HISS gives AsTe2 in C2/m a conventional cell volume of 350.9 Å³ and a number of atoms in the cell of 12.
DFT-r2SCAN predicts that Ba6AgN in R-3 has a unit-cell volume (hexagonal axes, 24 atoms) of 1132 Å³.
MACE-MPA-0 (machine-learned potential) gives Ba1 Ca1 Hf2 O6 in I4mm, tetragonal a conventional cell volume (20 atoms) of 290.4 Å³.
DFT-r2SCAN predicts that P1 Ru1 Ta1 in F-43m, cubic has a unit cell volume (12 atoms) of 197.2 Å³.
DFT-PBEsol predicts that Nb1 O6 Sr2 Ti1 in P4/mmm, tetragonal has a unit cell volume (10 atoms) of 124.2 Å³ and a volume per atom of 12.42 Å³.
DFT-r2SCAN gives BaPbSe3 in I4/mcm a unit cell volume of 668.0 Å³ and a number of formula units Z of 4.
DFT-PBEsol predicts that C1 Ti3 in P-6m2, hexagonal has a unit cell volume of 222.2 Å³ and a number of atoms in the cell of 16.
DFT-r2SCAN predicts that Al1 Be1 Li1 S4 Zn1 in I-4, tetragonal has a cell volume (Z = 2) of 289.1 Å³.
DFT-HSE06 predicts that Cd4 S4 Se1 Zn1 in R3m, rhombohedral has a conventional cell volume (hexagonal axes, 30 atoms) of 750.5 Å³.
DFT-r2SCAN gives SrZnPF in P4/nmm a unit cell volume of 145.0 Å³ and a number of atoms in the cell of 8.
DFT-r2SCAN gives Au3 Cu2 Pd2 in C2/m, monoclinic a volume of the unit cell (Z = 2) of 212.0 Å³.
DFT-PBEsol predicts that NdAgIn3 in I4mm has a unit cell volume of 246.9 Å³, a number of atoms in the cell of 10 and a volume per atom of 24.69 Å³.
DFT-r2SCAN gives As2 F7 Rb1 in C2/c, monoclinic a unit cell volume of 668.4 Å³ and a number of atoms in the cell of 40.
DFT-HSE06 predicts that Al1 O3 Sn1 in P-31m, trigonal has a conventional cell volume (Z = 2) of 137.4 Å³.
DFT-r2SCAN predicts that Ce1 Ni2 P2 in I4/mmm, tetragonal has a unit-cell volume (10 atoms) of 144.3 Å³ and a volume per atom of 14.43 Å³.
DFT-r2SCAN gives Rh3Ir in Pm-3m a unit-cell volume of 55.31 Å³, a number of atoms in the cell of 4 and a volume per atom of 13.83 Å³.